Calculated properties

Formula  Space group  System  Method  Remark  Result
Ca2Zn2Ge  C2/m, No. 12  -  DFT (r2SCAN)  -  enthalpy of formation -0.43 eV per atom
MgZnS2  Pmn21  -  r2SCAN + spin-orbit coupling  -  valence-band Δ_SO 0.064 eV; valence-band spin splitting Δ_v 0.00 meV; spin-splitting parameter α of the valence band 0.05 eV Å; SOC-induced conduction-band spin splitting 0.00 meV
SrSb2  P21/m  -  r2SCAN+rVV10  -  V_zz at the Sr nucleus 1.89 ×10²¹ V/m²; Sr quadrupolar coupling constant C_Q (absolute value) 14.0 MHz; maximum strontium nuclear quadrupole resonance (NQR) frequency 2.32 MHz
Cs3TaSe4  Pnma, No. 62  -  r2SCAN+rVV10  -  average Bader volume of Cs 39.5 Å³; average Bader volume of Ta 16.1 Å³; average Bader volume of Se 43.5 Å³
Y2Mg2Zn15  R-3m  -  DFT (r2SCAN)  -  wavelength of the reflectance dip 700 nm; reflectance at the dip 61 %
non-crystalline Ge46In16Se38  -  -  r2SCAN+rVV10  a learned potential made the glass; this method failed its lab check; its conductivities tend to be low  vibrational thermal conductivity at 100 K in the Allen–Feldman model 0.205 W m⁻¹ K⁻¹; vibrational thermal conductivity at 150 K in the Allen–Feldman model 0.222 W m⁻¹ K⁻¹; vibrational thermal conductivity at 200 K in the Allen–Feldman model 0.229 W m⁻¹ K⁻¹; vibrational thermal conductivity at 250 K in the Allen–Feldman model 0.233 W m⁻¹ K⁻¹; vibrational thermal conductivity at 400 K in the Allen–Feldman model 0.237 W m⁻¹ K⁻¹; vibrational thermal conductivity at 500 K in the Allen–Feldman model 0.238 W m⁻¹ K⁻¹
RbAgI3  Cmc21, No. 36  -  r2SCAN+rVV10  -  Fermi-level density of states 0.11 per eV per atom
Ni3PtAg5  Imm2, No. 44  spin-unpolarized  DFT (PBEsol)  -  DOS within ~0.4 eV of E_F 1.149 states/eV per atom; total energy minus that of the run with ferromagnetic starting moments 3.72 meV per Ni atom
(10-1) Ca3Al2As4 surface  C2/c, No. 15  top layer Al, then CaAs, from the bulk band edges  DFT (r2SCAN)  -  surface EA 2.57 eV
ordered Mg0.5Cd0.5Ag3  Pmm2, No. 25  spin-orbit: if heavy  DFT (r2SCAN)  -  300 K resistivity of 8-nm-wide square nanowires from r2SCAN, corrected for spin-orbit interaction where applicable 14.4 μΩ cm
ScRu2Sn2  Pmmn  -  DFT (r2SCAN)  -  reflectivity at 450 nm 42 %; reflectivity at 550 nm 43 %; reflectivity at 633 nm 50 %; reflectivity at 650 nm 50 %
Hf2ZrIrAu2Ga3  Amm2, No. 38  -  DFT (r2SCAN)  -  occupation n_5d per Hf atom 2.9; occupied Hf 5d band center relative to the Fermi level -2.57 eV; occupation n_4d per Zr atom 3.0; occupied Zr 4d band center relative to the Fermi level -2.30 eV; occupation n_5d per Ir atom 8.0; occupied Ir 5d band center relative to the Fermi level -3.21 eV
Rb2NiPt2O6  C2/m, No. 12  -  hybrid DFT (HSE06)  -  maximum absolute local magnetic moment on Ni (atomic-sphere integration) 1.71 μ_B
La2MgMnO6  R-3, No. 148  -  r2SCAN+U  -  m_e* in the ab plane 2.2 m_0; electron effective mass m_e* along the c direction 1.8 m_0
PrCuPb  P63/mmc, No. 194  -  DFT (r2SCAN)  -  colour parameter L* 72; CIELAB a* (+ red, − green) 2; CIE 1976 b* coordinate 6
MgCo2O3  I4/mmm, No. 139  -  r2SCAN+U  -  crystal density 5.51 g/cm3; energy relative to competing phases 1 meV/atom